Calculated properties

Calculations on tetragonal BeHg2MgTe4 [P-4m2, tetragonal] with HISS yield a unit cell volume (8 atoms) of 247.5 Å³.
Calculations on orthorhombic In3Hg2ZnBa6 [Immm, orthorhombic] with r²SCAN yield a unit cell volume (Z = 2) of 895.6 Å³.
Calculations on TaZnAl2 [I4/mmm] with BEEF-vdW yield a unit cell volume of 128.0 Å³ and a number of atoms in the cell of 8.
With r2SCAN+rVV10, we obtain for Cd2OS [Pna21] a unit cell volume of 319.8 Å³ and a number of atoms in the cell of 16.
With r²SCAN, we obtain for Zr8Ga2C3N3 [P-3m1] a unit cell volume of 233.1 Å³, a number of formula units Z of 1 and a volume per atom of 14.57 Å³.
Calculations on cubic Pd6YNaO8 [Pm-3, cubic] with r²SCAN yield a unit cell volume of 190.6 Å³ and a number of formula units Z of 1.
With GGA-PBEsol, we obtain for hexagonal AlGaW4C2 [P-6m2, hexagonal] a unit cell volume (8 atoms) of 104.7 Å³.
Calculations on PtFeSn2O6 [Cmmm] with PBE+U yield a unit cell volume of 253.6 Å³, a number of formula units Z of 2 and a volume per atom of 12.68 Å³.
With BLYP, we obtain for orthorhombic AlGa3P2Sb2 [Cmm2, orthorhombic] a unit cell volume of 433.9 Å³ and a number of atoms in the cell of 16.
Calculations on YHfZr2N [P4/mmm] with mBEEF yield a unit cell volume (Z = 1) of 97.61 Å³.
With r2SCAN+D4, we obtain for BaMgAu2Al2 [P-3m1] a unit cell volume of 137.6 Å³, a number of atoms in the cell of 6 and a volume per atom of 22.94 Å³.
Calculations on orthorhombic AlGaB2P4 [Pmm2, orthorhombic] with GGA-PBE yield a unit cell volume of 131.7 Å³, a number of formula units Z of 1 and a volume per atom of 16.46 Å³.
Calculations on trigonal Lu3SeS2 [P-3m1, trigonal] with GAM yield a unit cell volume (Z = 1) of 129.5 Å³ and a volume per atom of 21.58 Å³.
With r²SCAN, we obtain for cubic InAg2Zr [Fm-3m, cubic] a unit cell volume (16 atoms) of 308.7 Å³.
With r²SCAN, we obtain for tetragonal InSr8 [I4/mmm, tetragonal] a unit cell volume (18 atoms) of 875.3 Å³.
Calculations on monoclinic ZrHfMg2Sb4 [P2/m, monoclinic] with PET-MAD-S 1.6 (machine-learned potential) yield a unit cell volume (8 atoms) of 207.3 Å³ and a volume per atom of 25.91 Å³.
Calculations on cubic silver niobate with GGA-PBEsol yield a unit cell volume of 61.51 Å³, a number of atoms in the cell of 5 and a volume per atom of 12.30 Å³.
With r²SCAN, we obtain for monoclinic Bi5Ga2Ba5 [C2/m, monoclinic] a unit cell volume (Z = 2) of 910.0 Å³.
Calculations on orthorhombic AlZn2Li [Pmmn, orthorhombic] with r²SCAN yield a unit cell volume (8 atoms) of 115.3 Å³.
With r2SCAN+U, we obtain for tetragonal nickel nitrate [I41/a, tetragonal] a unit cell volume (Z = 8) of 988.6 Å³.
With GGA-PBEsol, we obtain for cubic niobium-tin a unit cell volume of 145.2 Å³ and a number of atoms in the cell of 8.
Calculations on Sn2MgO3 [Cmme] with LDA yield a unit cell volume (Z = 4) of 404.5 Å³.
Calculations on rhombohedral Sc3Al2N5 [R-3m, rhombohedral] with PET-OMAD-S (machine-learned potential) yield a unit cell volume (hexagonal axes) of 300.0 Å³ and a number of formula units Z of 3.
Calculations on trigonal PtZrSe2Te2 [P3m1, trigonal] with rVV10 yield a unit cell volume (6 atoms) of 159.4 Å³.
Calculations on double perovskite FeSr2SbO6 [P21/c, monoclinic] with GGA-PBE yield a unit cell volume of 257.6 Å³ and a number of atoms in the cell of 20.
Calculations on Li4Ga4S3Se5 [P3m1] with PBE+D3(BJ) yield a unit cell volume of 328.0 Å³ and a number of atoms in the cell of 16.
With rev-vdW-DF2, we obtain for rhombohedral nitrogen [R-3c, rhombohedral] (remark: doubtful: two programs disagree under rev-vdW-DF2) a unit cell volume (hexagonal axes) of 978.0 Å³, a number of atoms in the cell of 48 and a volume per atom of 20.38 Å³.
Calculations on Y2OsIr3B4 [C2] with r²SCAN yield a unit cell volume of 291.8 Å³ and a number of formula units Z of 2.
With PBE+D3(BJ), we obtain for trigonal PtSnSe4 [P3m1, trigonal] a unit cell volume of 138.5 Å³, a number of formula units Z of 1 and a volume per atom of 23.09 Å³.
Calculations on rhombohedral BiCa2I [R-3m, rhombohedral] with GGA-PBEsol yield a unit cell volume (hexagonal axes) of 413.1 Å³ and a number of formula units Z of 3.
Calculations on tetragonal FeV2 [I4/mmm, tetragonal] with LDA yield a unit cell volume of 68.80 Å³ and a number of formula units Z of 2.
With r²SCAN, we obtain for NiPdTe2 [P-1] a unit cell volume (8 atoms) of 177.5 Å³.